Compound  Space group  Theory  Remark  Result
Ba4Cu3In  Pmm2  r²SCAN  -  cell volume 274.3 Å³; number of formula units Z 1; volume per atom 34.29 Å³
Mn3Fe8Si5  Pm-3m  MACE-MPA-0 (machine-learned potential)  -  cell volume (16 atoms) 171.4 Å³
fcc palladium  -  GGA-PBE  -  cell volume 61.92 Å³; number of atoms in the cell 4; volume per atom 15.48 Å³
RbU2O6  P4mm  r²SCAN  -  cell volume 153.5 Å³; number of atoms in the cell 9
lead sulfide  Amm2  PET-OMAD-S (machine-learned potential)  -  cell volume 345.1 Å³; number of formula units Z 6
Na3AgCl3Br  Pm-3m  SevenNet-0 (machine-learned potential)  -  cell volume (8 atoms) 188.7 Å³
CsKTl2O2  P-1  MACE-MPA-0 (machine-learned potential)  -  cell volume 325.8 Å³; number of formula units Z 2; volume per atom 27.15 Å³
YCrSi  P4/nmm  r²SCAN  not the ground state; doubtful  cell volume (Z = 2) 108.2 Å³
Sr3Ni  P6_322  r²SCAN  -  cell volume (Z = 2) 329.1 Å³
RaAgF6  P-1  r²SCAN+rVV10  -  cell volume (8 atoms) 118.0 Å³; volume per atom 14.75 Å³
Ti4AuHgC2  P-6m2  PET-OMAD-S (machine-learned potential)  -  cell volume (Z = 1) 111.1 Å³
Mn3Al2Si3O12  Ia-3d  r²SCAN+U  -  cell volume (160 atoms) 1571 Å³; volume per atom 9.820 Å³